* CeU4CN4 in R-3m: DFT (r2SCAN) unit cell volume (hexagonal axes) 457.5 Å³, number of formula units Z 3, volume per atom 15.25 Å³
* Au₈SnS₆ in Pna2₁: DFT (r2SCAN) cell volume 1483 Å³, number of atoms in the cell 60
* Ag₆CuF₁₂ in R3̄: DFT (r2SCAN) cell volume (hexagonal axes, Z = 3) 808.3 Å³
* ScLuSi₂O₇ in C2: DFT (PBEsol) cell volume V (22 atoms) 263.7 Å³
* Ca₄Bi₂O in I4/mmm: MACE-MPA-0 (machine-learned potential) conventional cell volume (14 atoms) 383.6 Å³
* GaSb₃O₆ in P6₃/mcm: r2SCAN+rVV10 conventional cell volume 390.4 Å³, number of formula units Z 2
* MgRhAl₂ in P4₂/mnm: DFT (PBE) unit cell volume 288.2 Å³, number of formula units Z 4
* LiCa₄Ga₃N₆ in Im3̄m: SOGGA11-X cell volume 456.0 Å³, number of atoms in the cell 28
* Sc₄Co in I4/m: DFT (PBEsol) unit-cell volume (Z = 2) 200.4 Å³
* Ti₂Cu₂B₃ in Cmcm: DFT (r2SCAN) cell volume (Z = 4) 279.2 Å³, volume per atom 9.970 Å³
* ScAlO₃ in R3c: DFT (PBE) cell volume (hexagonal axes) 300.9 Å³, number of atoms in the cell 30
* ScCu₂GaO₄ in P3̄m1: DFT (r2SCAN) conventional cell volume (8 atoms) 94.46 Å³